Formula & Space group & Functional & Mean atomic volume [Å3/atom] \\
\hline
F$_{11}$Mn$_5$O & #1 & r2SCAN+U & 13.4 \\